Compound & Symmetry & Case & Method & Remark & m$_e$* [m0] \\
\hline
cervantite (SbO$_2$) & - & - & DFT-r2SCAN & - & 0.82 \\
AlBi₂S₄Cl & C2/m, No. 12 & - & vdW-DF3-opt1 & doubtful: it relaxed to a cell whose proportions differ from the given one's by over 8% & 0.29 \\
HgVCl2 & P-3m1 & - & r2SCAN+U+rVV10 & - & 0.27 \\
monoclinic SbB$_3$O$_6$ & C2 & - & DFT-PBEsol & - & 0.87 \\
monoclinic V$_3$LaO$_9$ & P2$_1$/m & - & DFT-r2SCAN & - & 3.10 \\
Hg3Zn3Se5Te & P3m1 & - & HLE16 & - & 0.09 \\
orthorhombic V$_2$SrO$_5$ & Pmmn & - & r2SCAN+U & - & 4.50 \\
C11H18O4 & P21 & - & r2SCAN+rVV10 & - & 9.20 \\
trigonal YCaIO$_6$ & P$\bar{3}$1c & - & DFT-r2SCAN & - & 0.80 \\
triclinic FeLi$_8$O$_6$ & P$\bar{1}$ & - & r2SCAN+U & - & 5.60 \\
Na(O2)2 & P4/mbm & - & DFT-r2SCAN & - & 9.30 \\
tetragonal Ag$_4$I$_3$Br & I$\bar{4}$2m & - & r2SCAN+rVV10 & - & 0.22 \\
orthorhombic InScBa$_2$Te$_5$ & Cmc2$_1$ & - & r2SCAN+rVV10 & - & 0.39 \\
monoclinic AlMnKO$_4$ & P2/m & - & r2SCAN+U & - & 2.50 \\
monoclinic BiSbTe$_3$ & P2/m & - & AK13 & - & 0.20 \\
trigonal Cd$_2$Ba$_2$O$_2$SeS & P3m1 & - & r2SCAN+rVV10 & - & 0.27 \\
Ca3ZnN2O & P4/mmm & - & LAK & - & 1.05 \\
triclinic C$_{24}$H$_{22}$Cl$_2$N$_4$O$_6$ & P$\bar{1}$ & - & r2SCAN+rVV10 & - & 38.00 \\
Fr3K(SeO3)2 & P-3m1 & - & DFT-r2SCAN & - & 3.10 \\
Sr3Ga3Ge2SbO14 & P321 & - & SOGGA & - & 0.36 \\
rhombohedral Ti$_7$Ba$_2$O$_{16}$ & R$\bar{3}$ & - & DFT-r2SCAN & - & 7.10 \\
Al1 Ga1 In2 O6 & Cm & (010) plane strained biaxially by +0.5% & DFT-r2SCAN & - & 0.26 \\
orthorhombic AlHg$_2$CuSe$_2$S$_2$ & Fmm2 & - & HISS & - & 0.15 \\
Bi3TaO7 & C2221 & - & DFT-r2SCAN & - & 0.71 \\
CuIn5Se4S4 & P-42m & - & r2SCAN+rVV10 & - & 0.16 \\
beta-NaN$_3$ & - & - & rSCAN & - & 1.51 \\
monoclinic ZnMg$_3$Hg$_2$S$_6$ & Cm & - & DFT-r2SCAN & - & 0.19 \\
C17H13F4NO & P-1 & - & r2SCAN+rVV10 & - & 22.00 \\
rhombohedral TlCsO$_2$ & R$\bar{3}$m & - & DFT-r2SCAN & - & 0.34 \\
monoclinic C$_6$H$_2$Br$_2$ClF & P2$_1$/c & - & r2SCAN+rVV10 & - & 3.90 \\
rhombohedral CsSbF$_6$ & R$\bar{3}$m & - & DFT-r2SCAN & - & 0.88 \\
trigonal Bi$_2$KCs$_2$Br$_9$ & P$\bar{3}$m1 & - & r2SCAN+rVV10 & - & 0.41 \\